{"formula": "Bi(TeO3)I", "sg": "P21/c", "xc": "r²SCAN+rVV10", "average electron effective mass [m_e]": 0.95}
{"formula": "BeAs2", "sg": "#15", "xc": "r²SCAN + SOC", "remark": "The undoped crystal's own electrons and holes change the coefficient by 10 μV/K or more up to 10¹⁸ per cm³ at 600 K and up to 10¹⁹ at 900 K, and the second set's often at heavier doping and lower temperature too. Those values hang on the gap, and on giving electrons and holes the same relaxation time. r2SCAN usually makes a gap too narrow. HSE06 gives these bands a gap of 0.92 eV", "intrinsic conductivity per relaxation time σ/τ at 300 K along the least conductive axis [×10¹⁸ per Ω m s]": 3.9e-05, "intrinsic conductivity per relaxation time σ/τ at 600 K along the least conductive axis [×10¹⁸ per Ω m s]": 0.025, "intrinsic conductivity per relaxation time σ/τ at 900 K along the least conductive axis [×10¹⁸ per Ω m s]": 0.30}
{"formula": "Ti4Pd2Zn5", "sg": "P2/m", "xc": "DFT-r2SCAN", "volume scaling exponent of the magnetic moment": 1.04, "bulk modulus [GPa]": 119}
{"formula": "Fe2NbSb", "sg": "P21/c", "xc": "r²SCAN+rVV10", "volume per atom [A^3/atom]": 15.8}
{"formula": "NiCoLaAs2", "sg": "#119", "xc": "DFT (LDA)", "net magnetization [Bohr magnetons per atom]": 0.08}
{"formula": "AgBa2LiSb2", "sg": "#187", "xc": "vdW-DF-cx", "hole effective mass mh* harmonically averaged over directions [m_e]": 0.108}
{"formula": "CdLi2SiO4", "sg": "#31", "xc": "DFT-r2SCAN", "G [GPa]": 42.7, "Young's modulus [GPa]": 111, "transverse contraction ratio": 0.29, "ρ_calc [g/cc]": 4.15, "bulk modulus [GPa]": 83.5, "universal elastic anisotropy index": 0.60}
{"formula": "In3ZnHf4", "sg": "#139", "xc": "DFT-PBEsol", "ΔHf [eV atom⁻¹]": -0.22}
{"formula": "Ba3CaPt2O9", "sg": "P-3m1", "xc": "DFT-r2SCAN", "elastic constant C11 [GPa]": 226, "elastic constant C12 [GPa]": 90.4, "elastic constant C13 [GPa]": 90.5, "elastic constant C33 [GPa]": 209, "elastic constant C44 [GPa]": 73.1, "elastic constant C14 [GPa]": -6.0}
{"formula": "VCr3GaTe8", "sg": "#160", "case": "300 K", "xc": "r²SCAN+rVV10", "upper cut-off frequency enclosing 50% of the integrated spectral thermal conductivity κ(ω) [cm-1]": 32, "upper cut-off frequency enclosing 90% of the integrated spectral thermal conductivity κ(ω) [cm-1]": 73}
{"formula": "Cr2CuO6", "sg": "#2", "xc": "r²SCAN+U", "elastic constant C44 [GPa]": 49.2, "elastic constant C55 [GPa]": 57.1, "elastic constant C66 [GPa]": 27.8, "elastic constant C14 [GPa]": 14.5, "elastic constant C15 [GPa]": -30.0, "elastic constant C16 [GPa]": 1.1}
{"formula": "Al3Cu2CoCa3Sr3", "sg": "#8", "xc": "DFT-HSE06", "volume per atom [A^3/atom]": 31.4}